DFT results

Q: What does r²SCAN give for GdBi$_2$O$_4$I in P4/mmm, #123?
A: The vibrational entropy at 50 K is 33.6 J/(mol K), the vibrational entropy at 100 K is 87.2 J/(mol K), the vibrational entropy at 200 K is 173.6 J/(mol K), the vibrational entropy at 298 K is 239.2 J/(mol K), the vibrational entropy at 600 K is 368.0 J/(mol K) and the vibrational entropy at 1000 K is 467.2 J/(mol K).

Q: What does r²SCAN give for Y4SnAsS2 in Imma?
A: The convex hull distance ΔE$_{hull}$ is 61 meV atom⁻¹, the cohesion energy is 5.34 eV atom⁻¹, the DOS(E$_F$) is 0.29 per eV per atom, the bare Sommerfeld coefficient is 5.52 mJ/(mol K²), the mass density is 5.22 g/cm3 and the formation enthalpy with spin-orbit coupling is -1.777 eV atom⁻¹.